{"compound": "(10-2) Rb3ReO5 surface", "space_group": "P21/c", "method": "r²SCAN", "surface energy [J/m2]": 0.2}
{"compound": "Ca2ScAlSe5", "space_group": "Cmc21", "method": "r²SCAN", "quadrupole coupling size (Al) [MHz]": 5.20, "highest NQR line (Al) [MHz]": 1.46}
{"compound": "BaSi", "space_group": "Cmcm", "method": "r²SCAN", "interband ε2 (3 eV)": 13, "interband ε2 (5 eV)": 6.6}
{"compound": "Ba7Bi8O24", "space_group": "Pm-3m", "method": "r²SCAN", "least plasma energy over polarisations [eV]": 3.72, "ratio of the second-greatest to the greatest of the three principal plasma energies": 1, "share of sunlight that a flat surface absorbs [%]": 53, "transmittance of daylight through a film 10 nm thick [%]": 90, "plasmonic quality −ε1/ε2 at 633 nm": 0.00, "reflectance at 633 nm [%]": 1}